Computed values

cubic Gd2Rh6B in No. 225 by r²SCAN -> cell volume V (Z = 4) 551.5 Å³
monoclinic In5N2AsSb2 in No. 8 by PET-MAD-S 1.6 (machine-learned potential) -> cell volume V (20 atoms) 487.2 Å³, volume per atom 24.36 Å³
monoclinic ZnSiO2(OH)2 in No. 13 by r2SCAN+D4 -> cell volume V 158.4 Å³, number of atoms in the cell 16, volume per atom 9.900 Å³
trigonal TaNbC in No. 156 by revTPSS -> cell volume V 41.68 Å³, number of atoms in the cell 3, volume per atom 13.89 Å³
orthorhombic BaAgCuSe2 in No. 67 by PBEsol -> cell volume V 464.2 Å³, number of atoms in the cell 20
tetragonal Ca3Mg2V3O12 in No. 142 by r2SCAN+U -> cell volume V 1918 Å³, number of atoms in the cell 160
orthorhombic K2CuSb in No. 63 by r2SCANh -> cell volume V 520.2 Å³, number of formula units Z 4, volume per atom 32.51 Å³
Sr2Hf(CN2)4 in Pmna by r²SCAN -> cell volume V 491.4 Å³, number of formula units Z 2
tetragonal La2Sc2Si2O in No. 139 by PBEsol -> cell volume V 290.9 Å³, number of formula units Z 2
rhombohedral Zr2NBr2 in No. 166 by r2SCAN+rVV10 -> cell volume V (hexagonal axes) 294.8 Å³, number of formula units Z 3
monoclinic K3Ni2SbO6 in No. 12 by r2SCAN+U -> cell volume V (24 atoms) 307.0 Å³
orthorhombic Ta5Ru6Pt in No. 71 by PBEsol -> cell volume V 367.4 Å³, number of atoms in the cell 24, volume per atom 15.31 Å³
orthorhombic NaP (sodium monophosphide) in No. 20 by r²SCAN -> cell volume V (16 atoms) 387.8 Å³, volume per atom 24.24 Å³
rhombohedral Ga3Al2As4Sb in No. 160 by LDA -> cell volume V (hexagonal axes) 701.0 Å³, number of formula units Z 3
LaScO in P4/nmm by PBEsol -> cell volume V (6 atoms) 147.1 Å³
CaCu2Se2 in P-3m1 by r2SCAN+SOC -> cell volume V (5 atoms) 97.52 Å³
Nb2BeGe in P21/m by r²SCAN -> cell volume V (Z = 2) 119.3 Å³, volume per atom 14.91 Å³
PdSnSe4 in C2/m by r2SCAN+D3(BJ) -> cell volume V 279.1 Å³, number of atoms in the cell 12
CsCl-type ruthenium monosilicide by r²SCAN -> cell volume V (2 atoms) 24.74 Å³
tetragonal CaRuIrAs2 in No. 119 by PBEsol -> cell volume V (10 atoms) 180.3 Å³, volume per atom 18.03 Å³
SiGa in P63mc by PBEsol -> cell volume V (Z = 2) 83.18 Å³
tetragonal HfTiCu in No. 107 by PET-OMat-S (machine-learned potential) -> cell volume V 102.4 Å³, number of atoms in the cell 6
hexagonal GST by optB86b-vdW -> cell volume V (Z = 1) 270.3 Å³, volume per atom 30.03 Å³
monoclinic BaAg2SiTe2Se2 in No. 5 by r2SCAN+rVV10 -> cell volume V (16 atoms) 454.7 Å³, volume per atom 28.42 Å³